AcB6 (Pm-3m)
functional: DFT (r2SCAN)
formation energy from the elements: -0.6 eV per atom